First-principles data

crystal, space group, system, theory, result
Magnéli phase V7O13 (103), -, "outermost layer half a plane of O, subsurface half a plane of O and O", DFT-r2SCAN, "V magnetic moment (topmost sites, within atomic spheres) 0.87 Bohr magnetons"
FeTa2O6, P42/mnm, "(001) surface, ending in half a plane of FeO2 over Ta", r2SCAN+U, "Fe magnetic moment (topmost sites, within atomic spheres) 3.20 Bohr magnetons"
La2NiRuO6, P21/c, "(10-1) surface, ending in 2 O over O", DFT-r2SCAN, "Ni magnetic moment (topmost sites, within atomic spheres) 1.48 Bohr magnetons; Ru magnetic moment (topmost sites, within atomic spheres) 0.98 Bohr magnetons"
NiMn2O6 (10-11), P-31m, "outermost layer O, subsurface O and Mn", DFT-r2SCAN, "Mn magnetic moment (topmost sites, within atomic spheres) 1.49 Bohr magnetons; Ni magnetic moment (topmost sites, within atomic spheres) 1.67 Bohr magnetons"
BaFeF4 (100), Cmc21, "outermost layer BaFeF4, subsurface BaFeF4", r2SCAN+U, "Fe magnetic moment (topmost sites, within atomic spheres) 3.37 Bohr magnetons"
BaGd2PdO5 (101), P4/mbm, "outermost layer Gd, subsurface 2 O", DFT-r2SCAN, "Gd magnetic moment (topmost sites, within atomic spheres) 6.79 Bohr magnetons"
Sc6MnSb2, P-62m, "(10-10) surface, ending in Sc over Sb", DFT-r2SCAN, "Sc magnetic moment (topmost sites, within atomic spheres) 0.18 Bohr magnetons; Mn magnetic moment (topmost sites, within atomic spheres) 3.33 Bohr magnetons"
Ca2Fe3O8 (01-1), P-1, "outermost layer O, subsurface O and Ca", r2SCAN+U, "Fe magnetic moment (topmost sites, within atomic spheres) 2.94 Bohr magnetons"
ZnNi2O3(O2), C2/m, "(100) surface, outermost layer Zn, subsurface O", DFT-r2SCAN, "Ni magnetic moment (topmost sites, within atomic spheres) 0.62 Bohr magnetons"
GdTaO4 (gadolinium orthotantalate), P2/c, "(001) surface, outermost layer O, subsurface O and GdTa", DFT-r2SCAN, "Gd magnetic moment (topmost sites, within atomic spheres) 6.83 Bohr magnetons"
farringtonite-type MgCo2(PO4)2 (010), -, "outermost layer half a plane of Mg, subsurface O", r2SCAN+U, "Co magnetic moment (topmost sites, within atomic spheres) 2.45 Bohr magnetons"
CuWO3F2, P21/m, "(010) surface, ending in half a plane of Cu over OF", DFT-r2SCAN, "Cu magnetic moment (topmost sites, within atomic spheres) 0.67 Bohr magnetons"
PuGa2 (10-10), P6/mmm, "outermost layer Ga, subsurface Pu", DFT-r2SCAN, "Pu magnetic moment (topmost sites, within atomic spheres) 5.23 Bohr magnetons"
Cr, Im-3m, "(110) surface, ending in Cr over Cr", DFT-r2SCAN, "Cr magnetic moment (topmost sites, within atomic spheres) 3.04 Bohr magnetons"
MgNi2O3(O2), Cmcm, "(001) surface, outermost layer O, subsurface Ni", DFT-r2SCAN, "Ni magnetic moment (topmost sites, within atomic spheres) 1.68 Bohr magnetons; O magnetic moment (topmost sites, within atomic spheres) 0.34 Bohr magnetons"
Sr3Fe2O8 (001), C2/m, "outermost layer Sr, subsurface 2 O", DFT-r2SCAN, "Fe magnetic moment (topmost sites, within atomic spheres) 2.08 Bohr magnetons"
Rb2Gd4Cu4S9 (100), C2/m, "outermost layer half a plane of S, subsurface Rb", DFT-r2SCAN, "Gd magnetic moment (topmost sites, within atomic spheres) 6.94 Bohr magnetons"
face-centered cubic cobalt metal (110), -, "outermost layer Co, subsurface Co", DFT-r2SCAN, "Co magnetic moment (topmost sites, within atomic spheres) 2.06 Bohr magnetons"
ZrCoIrIn, F-43m, "(110) surface, ending in ZrCoIrIn over ZrCoIrIn", DFT-r2SCAN, "Co magnetic moment (topmost sites, within atomic spheres) 1.63 Bohr magnetons"
MnNi3Al2 (0001), P-3m1, "outermost layer half a plane of Ni, subsurface Al", DFT-r2SCAN, "Ni magnetic moment (topmost sites, within atomic spheres) 0.25 Bohr magnetons; Mn magnetic moment (topmost sites, within atomic spheres) 3.45 Bohr magnetons"
BaCrS2 (101), P4/nmm, "outermost layer Ba, subsurface S", DFT-r2SCAN, "Cr magnetic moment (topmost sites, within atomic spheres) 3.30 Bohr magnetons"
SrCaCrF7 (001), Pnma, "outermost layer Ca, subsurface 2 F", r2SCAN+U, "Cr magnetic moment (topmost sites, within atomic spheres) 2.40 Bohr magnetons"
Cs3CoCl5 (110), I4/mcm, "outermost layer half a plane of Cs2Cl2, subsurface Cs", r2SCAN+U+rVV10, "Co magnetic moment (topmost sites, within atomic spheres) 2.57 Bohr magnetons"